Simulation summary

Ca-Cu-Sn compound Ca$_{2}$Cu$_{2}$Sn (space group Cmmm, orthorhombic) | PET-OMat-S (machine-learned potential) (remark: doubtful: it relaxed to a cell whose proportions differ from the given one's by over 8%) | unit cell volume 221.4 Å³ | number of atoms in the cell 10 | volume per atom 22.14 Å³
barium niobium sulfide (Ba$_{3}$Nb$_{2}$S$_{8}$) (space group R$\bar{3}$m, rhombohedral) | GGA-PBE | cell volume (hexagonal axes) 1115 Å³ | number of atoms in the cell 39
Ir$_{2}$Pd$_{2}$Co$_{3}$NiSi$_{4}$ (space group Fmm2, orthorhombic) | r2SCAN+rVV10 | volume of the conventional unit cell 586.6 Å³ | number of formula units Z 4
zirconium titanium tantalum germanide (ZrTi$_{2}$TaGe$_{2}$) (space group P4mm, tetragonal) | HSE | unit cell volume (6 atoms) 101.7 Å³